Simulation summary

With r²SCAN, we obtain for RaBa3Nb4O14 (P21) a magnetic moment per formula unit of 0.00 μB. Calculations on TiSCl (Pmmn) with r2SCAN+rVV10 yield a magnetic moment per formula unit of 1.00 μB. Calculations on BaHf2Se4 (P2/m) with r2SCAN+rVV10 yield a total magnetic moment per formula unit of 0.00 μB. Calculations on EuWB4 (Cmmm) with r²SCAN yield a magnetic moment of 6.09 μB per formula unit. Calculations on FeSb2 (Pnnm) with r²SCAN yield a net magnetic moment per formula unit of 0.00 μB. With WC, we obtain for CuNi2I6 (C2/m) (remark: not the ground state) a net magnetic moment of 3.48 μB per formula unit. Calculations on Li2PtGa (F-43m) with r²SCAN yield a net magnetic moment per formula unit of 0.00 μB. Calculations on Ti4AlN2 (Cmcm) with r²SCAN yield a net magnetic moment of 0.00 μB per formula unit. Calculations on scheelite HoVO4 with r²SCAN (remark: 4f moments left out) yield a net magnetic moment of 0.00 μB/formula unit. Calculations on ThVN3 (R3c) with r²SCAN yield a net magnetic moment of 0.00 μB per formula unit. Calculations on Heusler MnFe2Al (Fm-3m) with r²SCAN (remark: not the ground state) yield a net magnetic moment of 6.12 μB per formula unit. With rVV10, we obtain for AgCrP2S6 (P2/c) (remark: not the ground state) a magnetic moment of 3.0 μB per formula unit. Calculations on LiMnFeO4 (Cc) with r2SCAN+U yield a magnetic moment of 2.00 μB per formula unit. Calculations on KMn4As3 (P4/mmm) with HSE (remark: other calculations of this phase find no net moment) yield a magnetic moment of 19.01 μB per formula unit. With r²SCAN, we obtain for CaPt2Zn4 (P42/mnm) a magnetic moment per formula unit of 0.00 μB. Calculations on CuAsO4 (C2/c) with r²SCAN yield a magnetic moment of 0.00 μB/formula unit. With r²SCAN, we obtain for Sc2NbC2 (P-3m1) a net magnetic moment per formula unit of 0.00 μB. With r2SCAN+rVV10, we obtain for WTiV2O8 (C2/m) (remark: another spin order may be lower) a net moment per formula unit of 3.99 μB. With r²SCAN, we obtain for Li3AuTl2 (P4/mmm) a magnetic moment of 0.00 μB/formula unit. With GGA-PBEsol, we obtain for RbFeSe2 (C2/c) a total magnetic moment of 0.00 μB per formula unit. Calculations on NiAs-type VP (P63/mmc) with GGA-PBE yield a net moment per formula unit of 0.00 μB. With r²SCAN, we obtain for Fe6CoAl (P4/mmm) a magnetic moment of 17.47 μB per formula unit. With r²SCAN, we obtain for Ni5B3 (P4/ncc) a magnetic moment of 0.00 μB/formula unit. With r²SCAN, we obtain for GeSi2O2 (P4_2/mcm) a net moment of 0.00 μB per formula unit. With HSE, we obtain for hexagonal Ni3In (remark: other calculations of this phase find no net moment) a total spin moment of 1.60 μB/formula unit. Calculations on Al3RuO6 (C2) with HSE yield a net magnetic moment per formula unit of 0.00 μB. Calculations on KPtSi3 (I4mm) with r²SCAN yield a net magnetic moment of 0.00 μB/formula unit. Calculations on Bi2AlRuO6 (R3) with GGA-PBE (remark: another spin order may be lower) yield a total spin moment of 1.0 μB/formula unit. Calculations on Ti3SnB4 (Pmmm) with r²SCAN yield a magnetic moment of 0.00 μB/formula unit. With r²SCAN, we obtain for Cu5Ge2 (Cmcm) a magnetic moment per formula unit of 0.00 μB. With r2SCAN+U, we obtain for TlMoF4 (C2/c) a total magnetic moment per formula unit of 0.00 μB. With r2SCAN+rVV10, we obtain for Mg2MnN2 (Immm) a net moment of 0.00 μB per formula unit.